{"formula": "Cu4GeS6Ti", "sg": "Cm, no. 8", "xc": "r²SCAN", "cell volume V (Z = 2) [Å³]": 441.4, "volume per atom [Å³]": 18.39}
{"formula": "scandium iron silicide (Sc2Fe3Si)", "sg": "P6_3/mmc, no. 194", "xc": "r²SCAN", "volume of the conventional unit cell [Å³]": 173.9, "number of atoms in the cell": 12, "volume per atom [Å³]": 14.49}